DFT results

Calculations on cubic gallium arsenide (100) with a cubic aluminum(100) overlayer, fit 2 with r2SCAN+rVV10 with HSE06 band edges (remark: this method failed a lab check: a barrier's change between two metals on one substrate) yield an electron barrier height of 1.11 eV and a hole barrier height of 0.196 eV. Experimentally, Al on GaAs has a Schottky barrier for electrons of 0.8 eV (n-type) and a Schottky barrier for holes of 0.62 eV.
Calculations on AgCd2AlO4 [I-42m, no. 121] (T/K = 300) with r2SCAN meta-GGA yield a phonon thermal conductivity in the a direction inside one 100 nm grain of 1.1 W/m·K, a b-axis κ_ph within one 100 nm crystallite of 1.1 W/m·K and a phonon thermal conductivity in the c direction inside one 100 nm grain of 0.94 W/m·K.
With r2SCAN+rVV10, we obtain for cubic cadmium sulfide (110) on top of rhombohedral aluminum fluoride (10-14) an ideal work of separation (W_sep) of 0.68 J/m², a smallest cross-interface atomic separation of 2.23 Å and a dipole potential step across the interface of -1.97 eV.
With r2SCAN meta-GGA, we obtain for magnesium nitrate [Pa-3, no. 205] a conduction-band Fröhlich electron–phonon coupling constant of 15.8 and an effective longitudinal optical phonon frequency of 63 meV.
Calculations on rhombohedral neodymium aluminate (10-11) with a cubic aluminum(111) overlayer with r2SCAN+rVV10 with HSE06 band edges (remark: this method failed a lab check: a barrier's change between two metals on one substrate; 4f levels left out) yield an electron barrier height of 1.35 eV and a hole barrier height of 4.33 eV.
With r2SCAN meta-GGA, we obtain for Mg2Pd2Al3 [C2/m, no. 12] a second-order elastic constant C44 of 79.5 GPa, a second-order elastic constant C55 of 50.6 GPa, a second-order elastic constant C66 of 42.9 GPa, a second-order elastic constant C15 of -3.9 GPa, a second-order elastic constant C25 of -0.7 GPa and a second-order elastic constant C35 of 37.0 GPa.
With r2SCAN+rVV10, we obtain for Rb3Ta2BS11 [Cc] an energy above the hull (EAH) of 1 meV/atom, a cohesive energy of 4.53 eV atom⁻¹, a calculated density of 3.75 g/cc and an E_form (SOC) of -1.039 eV atom⁻¹.
With r2SCAN meta-GGA, we obtain for V3WMo [C2/m, no. 12] a shortest Mo–Mo distance of 2.60 Å, a minimum V–W interatomic distance of 2.60 Å and a minimum V–Mo interatomic distance of 2.62 Å.
Calculations on bromine pentafluoride [Cmc2_1, no. 36] (pressurized to 3 GPa) with HSE06+D3(BJ) yield a wavenumber of the lowest-lying optical phonon at the Brillouin zone centre (negative if imaginary) of -45.82 cm⁻¹.
With HSE06 hybrid DFT, we obtain for ScZrSe2 [Imm2, no. 44] a magnitude of the largest Zr magnetic moment within atomic spheres of 0.17 Bohr magnetons and a magnitude of the largest Sc magnetic moment within atomic spheres of 0.15 Bohr magnetons.
With r2SCAN shifted to the HSE06 gap, we obtain for ZnGa2TeS3 [P1, no. 1] a long-wavelength refractive index of 2.50, a high-frequency relative permittivity of 6.27, an optical constant n at 589 nm of 2.67, a zero-frequency electronic birefringence Δn(0) of 0.038, a Δn at 589 nm of 0.049 and a photon energy at which the direct absorption coefficient reaches 1 μm⁻¹ of 2.86 eV.
With r2SCAN meta-GGA, we obtain for Sr2CuZn4Ga3 [P-4m2, no. 115] an interband part of Im ε(ω) at a photon energy of 0.5 eV of 93, an interband part of Im ε(ω) at a photon energy of 0.75 eV of 44, an interband part of Im ε(ω) at a photon energy of 1 eV of 29, an interband part of Im ε(ω) at a photon energy of 1.25 eV of 24, an interband part of Im ε(ω) at a photon energy of 1.5 eV of 21 and an interband part of Im ε(ω) at a photon energy of 2 eV of 18.
With r2SCAN+rVV10, we obtain for Au4Sb2Te3 [C2/m, no. 12] an electric field gradient V_zz at Sb of -11.7 ×10²¹ V/m², an electric field gradient asymmetry η at the antimony nucleus of 0.28, a magnitude of C_Q(Sb) of 153 MHz and a highest zero-field quadrupole resonance frequency of the Sb nuclei of 45.3 MHz.
Calculations on Ti2AuAgAl2 [P-6m2] with GGA-PBEsol yield a formation energy of -0.4 eV atom⁻¹.
With GGA-PBEsol, we obtain for Rb2KRhF6 [Fm-3m, no. 225] a wavenumber of the lowest-lying optical phonon at the Brillouin zone centre (negative if imaginary) of -63.56 cm⁻¹.
Calculations on Th4Te5 [I4/m] (face: (0 0 1)) with r2SCAN meta-GGA yield a relative area of the {001} form in the equilibrium morphology of 25 %.
With r2SCAN meta-GGA, we obtain for La2Al2Ge2C [C2/m, no. 12] a magnitude of C_Q(Al) of 8.98 MHz, a highest zero-field quadrupole resonance frequency of the Al nuclei of 2.53 MHz, an electric field gradient V_zz at Ge of 3.53 ×10²¹ V/m², an electric field gradient asymmetry η at the germanium nucleus of 0.45, a magnitude of C_Q(Ge) of 16.7 MHz and a highest zero-field quadrupole resonance frequency of the Ge nuclei of 2.74 MHz.
Calculations on FeCo2Sn [P4/mmm] (+1.6% biaxial strain in the (001) plane, other dimensions held) with GGA-PBEsol yield an average nearest-neighbor distance ⟨d_NN⟩ of 2.587 Å, a minimum distance from Fe to its nearest neighbors of 2.587 Å and a maximum first-shell bond length around iron of 3.125 Å.
With r2SCAN meta-GGA, we obtain for CsOH·2H2O (110) [Pca2_1, no. 29] (terminated by 2 H (out of OH2) over O2H2 (out of O2H4), a half-occupied layer of H, 2 H (out of O2H4), O (out of OH2) and OH, from the bulk band edges) a conduction band minimum below the vacuum level of 0.6 eV.
Calculations on an Ag self-interstitial (Ag_i) in Ag6SiO4(SeO4) [I4_1/amd, no. 141] (chemical potentials set by the host's decomposition products) with r2SCAN with HSE06 band edges yield a formation energy at the VBM for charge state +1 of 0.89 eV and a formation energy at the VBM for charge state 0 of 1.54 eV.
Calculations on HfNiPdPt [Pmmm, no. 47] with r2SCAN meta-GGA yield a Re(ε) at 633 nm of 19 and an optical dielectric constant (imaginary part, 633 nm) of 42.
Calculations on a neutral Co vacancy (V_Co) (site 1 of 3) in Ti6TaCo5 [Immm, no. 71] (24-atom cell, chemical potentials of the pure elements) with r2SCAN meta-GGA (remark: doubtful: it includes the strain energy of another functional's geometry) yield a defect formation enthalpy ΔH_f of 2.2 eV.
Calculations on CaGeF6 [P-31c, no. 163] with HSE06+BSE yield an E_b^exc of the direct-exciton ground state of 2.795 eV, an E_X (lowest bright state) of 6.613 eV, a strong optical absorption onset E_onset at 10 μm⁻¹ of 6.546 eV, a reflectance R at λ = 589 nm of 3.757 % and an optical constant n at 589 nm of 1.481.
With r2SCAN+rVV10, we obtain for Pm-3m PrB6(111) on P63/mmc InGaO3(0001) (remark: this method failed a lab check: work of separation) an ideal work of separation (W_sep) of 1.27 J/m².
With vdW-DF-cx, we obtain for Nb2AlC MAX phase [P63/mmc] a single-crystal elastic constant C33 of 305 GPa, a single-crystal elastic constant C44 of 146 GPa and a single-crystal elastic constant C66 of 114 GPa.
Calculations on PdPt4Ag [P4/mmm, no. 123] with r2SCAN meta-GGA yield a second-order elastic constant C11 of 334 GPa, a second-order elastic constant C12 of 142 GPa, a second-order elastic constant C13 of 185 GPa, a second-order elastic constant C33 of 252 GPa and a second-order elastic constant C44 of 66.3 GPa.
Calculations on KBa2AcS4 [P2/m, no. 10] with r2SCAN+SOC yield a valence-band spin splitting of 0.00 meV, a k-linear spin-splitting coefficient of the valence band of 0.00 eV Å, a CB spin splitting of 0.00 meV and a spin-splitting parameter α of the conduction band of 0.00 eV Å.
Calculations on CaPtSi3 [I4mm] with HSE06 hybrid DFT yield a D(E) averaged from about 0.2 eV below to about 0.2 eV above E_F of 0.246 states/eV per atom.
With GGA-PBEsol, we obtain for Fe on the Sn site (Fe_Sn) in fluorite-type PtSn2 (sublattice concentration 1/16) (remark: doubtful) a substitutional energy of 1.3 eV.
With GAM, we obtain for Ga2SnTe [I-42d, no. 122] an atomic volume of 34 A^3/atom.
Calculations on LaMg2Ni9 [R-3m] with r2SCAN meta-GGA yield an electric field gradient V_zz at La of 1.62 ×10²¹ V/m², an electric field gradient asymmetry η at the lanthanum nucleus of 0.00, a magnitude of C_Q(La) of 8.09 MHz, a highest zero-field quadrupole resonance frequency of the La nuclei of 1.73 MHz, an electric field gradient V_zz at Mg of 0.07 ×10²¹ V/m² and an electric field gradient asymmetry η at the magnesium nucleus of 0.00.
Calculations on BaTi3(BO3)4 [C2, no. 5] with r2SCAN+U yield a second-order elastic constant C44 of 31.2 GPa, a second-order elastic constant C55 of 61.2 GPa, a second-order elastic constant C66 of 84.6 GPa, a second-order elastic constant C15 of -33.8 GPa, a second-order elastic constant C25 of -11.3 GPa and a second-order elastic constant C35 of -52.7 GPa.